r²SCAN shifted to the HSE06 gap predicts that OsCaF6 [R-3] has a static refractive index n(0) of 1.54, an electronic contribution to the dielectric constant of 2.36, a n at 589 nm of 1.56, a long-wavelength birefringence of 0.023, a 589 nm birefringence of 0.048 and an energy at which direct absorption first reaches 1 per micrometre of 2.36 eV.
r²SCAN+rVV10 shifted to the HSE06 gap predicts that C10H4I2 [P21/c] has a static refractive index n(0) of 2.05, an electronic contribution to the dielectric constant of 4.19, a n at 589 nm of 2.19, a long-wavelength birefringence of 0.581, a 589 nm birefringence of 0.744 and a νd of 8.6.
r²SCAN shifted to the HSE06 gap predicts that zircon-type dysprosium vanadate has a static refractive index n(0) of 2.03, an electronic contribution to the dielectric constant of 4.13, a n at 589 nm of 2.08, a long-wavelength birefringence of 0.170, a 589 nm birefringence of 0.185 and a νd of 29.
r²SCAN shifted to the HSE06 gap predicts that Na2AlO4H4Cl [P4/nmm] has a static refractive index n(0) of 1.51, an electronic contribution to the dielectric constant of 2.27, a n at 589 nm of 1.52, a long-wavelength birefringence of 0.013, a 589 nm birefringence of 0.014 and a νd of 62.
r²SCAN shifted to the HSE06 gap predicts that Sr2ZnO2BrCl [I4mm] has a static refractive index n(0) of 1.87, an electronic contribution to the dielectric constant of 3.50, a n at 589 nm of 1.90, a long-wavelength birefringence of 0.017, a 589 nm birefringence of 0.018 and a νd of 39.
r²SCAN+rVV10 shifted to the HSE06 gap gives Pb2LiSbTe4 [P2/m] a static refractive index n(0) of 5.84, an electronic contribution to the dielectric constant of 34.1, a n at 589 nm of 3.63, a long-wavelength birefringence of 0.284, a 589 nm birefringence of 0.142 and an energy at which direct absorption first reaches 1 per micrometre of 0.48 eV.
r²SCAN+U shifted to the HSE06 gap gives UKCl4 [C2/c] a static refractive index n(0) of 2.59, an electronic contribution to the dielectric constant of 6.73, a long-wavelength birefringence of 1.960, a 589 nm birefringence of 1.092, an energy at which direct absorption first reaches 1 per micrometre of 0.85 eV and a theoretical optical absorption onset relative to Eg of 0.00 eV.
r²SCAN shifted to the HSE06 gap + spin-orbit coupling predicts that lead telluride [P63/mmc] has a static refractive index n(0) of 4.05, an electronic contribution to the dielectric constant of 16.4, a n at 589 nm of 2.99, a long-wavelength birefringence of 1.301, a 589 nm birefringence of 0.346 and an energy at which direct absorption first reaches 1 per micrometre of 0.63 eV. When PbTe (Fm-3m) is measured, the refractive index is 5.48 (at 18520 nm) and the electronic permittivity is 32.8.
r²SCAN shifted to the HSE06 gap predicts that Pb4Sn2Sb2O13 [Imm2] has a static refractive index n(0) of 2.19, an electronic contribution to the dielectric constant of 4.81, a n at 589 nm of 2.28, a long-wavelength birefringence of 0.009, a 589 nm birefringence of 0.010 and an energy at which direct absorption first reaches 1 per micrometre of 3.02 eV.
r²SCAN shifted to the HSE06 gap predicts that In2GeS4 [Pnma] has a static refractive index n(0) of 2.79, an electronic contribution to the dielectric constant of 7.79, a n at 589 nm of 3.16, a long-wavelength birefringence of 0.118, a 589 nm birefringence of 0.052 and an energy at which direct absorption first reaches 1 per micrometre of 1.99 eV.
r²SCAN shifted to the HSE06 gap gives NbON [Fdd2] a static refractive index n(0) of 2.97, an electronic contribution to the dielectric constant of 8.85, a n at 589 nm of 3.29, a long-wavelength birefringence of 0.183, a 589 nm birefringence of 0.338 and an energy at which direct absorption first reaches 1 per micrometre of 2.32 eV.
r²SCAN shifted to the HSE06 gap predicts that PuPaCd2O8 [Cmmm] has a static refractive index n(0) of 2.25, an electronic contribution to the dielectric constant of 5.08, a n at 589 nm of 2.40, a long-wavelength birefringence of 0.290, a 589 nm birefringence of 0.356 and an energy at which direct absorption first reaches 1 per micrometre of 2.76 eV.